Cs2InCrBr6 in #225 / DFT (LDA) (remark: not the ground state) / conventional cell volume (40 atoms) 1254 Å³
Na2SnZrSe4 in #10 / PET-OMAD-S (machine-learned potential) / conventional cell volume (8 atoms) 194.8 Å³
Co2Ga2Ge in P-3m1 / r2SCAN+rVV10 / conventional cell volume 65.80 Å³ / number of atoms in the cell 5
KScSnS4 in C2/m / HSEsol / conventional cell volume (84 atoms) 2155 Å³
VRuCu2 in #123 / DFT-PBEsol / conventional cell volume 48.85 Å³ / number of atoms in the cell 4
Mn5Pt4Au in #123 / r2SCAN+rVV10 (remark: not the ground state) / conventional cell volume (10 atoms) 150.9 Å³
SrRhCd in #14 / DFT-r2SCAN / conventional cell volume (12 atoms) 291.6 Å³
In5As2Sb3 in #160 / DFT (LDA) / conventional cell volume (hexagonal axes) 938.2 Å³ / number of formula units Z 3
FrRbTiSe3 in #12 / r2SCAN+rVV10 / conventional cell volume (24 atoms) 878.6 Å³
Mg2TiGa in #123 / vdW-DF3-opt2 / conventional cell volume (Z = 1) 70.68 Å³ / volume per atom 17.67 Å³
ScTc in #51 / DFT-r2SCAN / conventional cell volume (Z = 2) 68.60 Å³
CoZr2O5 in #63 / PBE+U / conventional cell volume (32 atoms) 441.9 Å³
ordered FeZn2Ge0.5Si0.5 in #164 / DFT-PBE / conventional cell volume (16 atoms) 235.0 Å³
CaAuGa in #62 / DFT-PBE / conventional cell volume (Z = 4) 262.0 Å³ / volume per atom 21.83 Å³
HfMoZr4N6 in #6 / MACE-MPA-0 (machine-learned potential) / conventional cell volume 142.5 Å³ / number of atoms in the cell 12 / volume per atom 11.88 Å³
CaYAgIn in #216 / PET-MAD-S 1.6 (machine-learned potential) / conventional cell volume (Z = 4) 412.0 Å³ / volume per atom 25.75 Å³
gallium phosphide (GaP) / MACE-MPA-0+D3(BJ) (machine-learned potential) / conventional cell volume (8 atoms) 161.7 Å³ / volume per atom 20.22 Å³
Pt2Au2IrO5 in #12 / DFT-r2SCAN / conventional cell volume 544.4 Å³ / number of formula units Z 4
SrGaH5 in #4 / DFT-PBEsol / conventional cell volume (Z = 2) 160.9 Å³
SbAl3As4 in #156 / GFN1-xTB (tight binding) / conventional cell volume (8 atoms) 185.7 Å³
PbSn2HgTe4 in #65 / DFT-r2SCAN / conventional cell volume (Z = 2) 509.2 Å³
NdMoO4 in #14 / DFT-HSE06 / conventional cell volume (24 atoms) 307.7 Å³
Ni2BiSbO8 in Imm2 / SevenNet-0 (machine-learned potential) / conventional cell volume 283.8 Å³ / number of atoms in the cell 24 / volume per atom 11.83 Å³
CaTlBi in #216 / DFT-r2SCAN / conventional cell volume (12 atoms) 419.2 Å³ / volume per atom 34.93 Å³